According to AM05, Ti2Si (P4/nmm) has a density of states within about 0.4 eV of the Fermi level of 0.888 states/eV per atom.

According to r2SCAN+SOC, neutral antisite W on the Mo sublattice (W_Mo) in Mo2W3Nb2 (R-3m) (28-atom cell) has a density of states within about 0.4 eV of the Fermi level of 0.438 states/eV per atom.

At the r2SCAN+SOC level, Nb3V3IrAu (R3) shows a density of states within about 0.4 eV of the Fermi level of 1.000 states/eV per atom and an energy of mixing from V6IrAu and Nb6IrAu in the Pm-3 structure of 42.74 meV/atom.

According to r2SCAN, a neutral vacancy on the Ga sublattice (V_Ga) (site 3 of 3) in Ga4ZnPt3Y2 (P-4m2) (30-atom cell) has a density of states within about 0.4 eV of the Fermi level of 0.476 states/eV per atom.

According to r2SCAN, neutral antisite P on the Pd sublattice (P_Pd) (4-fold site) in Pd4La2P3 (C2) (36-atom cell) has a density of states within about 0.4 eV of the Fermi level of 0.285 states/eV per atom.